BeNa₂H₄ (space group P2₁/m, #11); the Bethe-Salpeter equation (on r²SCAN's bands, from G0W0's gap); computed lowest dipole-allowed excitonic transition energy (using the G_0W_0 gap): 6.54 eV
K₃BC₂N₂ (space group Cm, #8); r²SCAN; net magnetization: 0.00 μB/atom
AlCuAu (space group F4̄3m, #216); r²SCAN (remark: without LO-TO splitting); highest Γ-point phonon frequency: 244 cm⁻¹
Be₂IrRuLa (space group I4mm, #107); r²SCAN; net magnetization: 0.00 μB/atom
rock-salt NaF (space group Fm3̄m, #225); GGA-PBE; bulk modulus: 46 GPa [expt.: bulk modulus 48.53 GPa (NaCl structure, 298 K, from single-crystal elastic constants)]
Si: silicon with 3 N added and 1 Si removed, in charge state +1, structure edfeae; PBEsol; energy relative to the initial configuration: -0.22 eV
CuK₂Sb (space group Cmcm, #63); HSE; formation enthalpy: -0.41 eV per atom
NiCu₃ (space group P6̄m2, #187); GGA-PBEsol (remark: without LO-TO splitting); highest Γ-point phonon frequency: 278 cm⁻¹